We ran r2SCAN+U on MnAl2GeO6 [R3] and found that its unit-cell volume (hexagonal axes) is 280.2 Å³ and its number of atoms in the cell is 30.
When NaNpO3 [Pnma] is calculated with r2SCAN meta-GGA, the unit-cell volume (20 atoms) is 280.2 Å³.
We ran PBE+U on nickel chromium oxide (Ni₆CrO₈) [R3̄m] and found that its unit-cell volume (hexagonal axes) is 446.4 Å³ and its number of formula units Z is 3.
We ran SevenNet-0+D3(BJ) (machine-learned potential) on SnSiCO₆ [P2] and found that its unit-cell volume is 121.1 Å³ and its number of atoms in the cell is 9.
We ran DFT-LDA on molybdenum mononitride [P6₃/mmc] and found that its unit-cell volume is 77.21 Å³, its number of atoms in the cell is 8 and its volume per atom is 9.651 Å³.
We ran r2SCAN+rVV10 on Ta₃Te₄Se₂ [C2/m] and found that its unit-cell volume is 456.7 Å³ and its number of atoms in the cell is 18.
We ran r2SCAN+U on yttrium copper niobium oxide (Y₇Cu₁₆NbO₃₂) [C2] and found that its unit-cell volume (112 atoms) is 1203 Å³.
When magnesium beryllium carbide (Mg₃BeC₂) [Pn3̄m] is calculated with r2SCAN+D3(BJ), the unit-cell volume is 139.3 Å³ and the number of formula units Z is 2.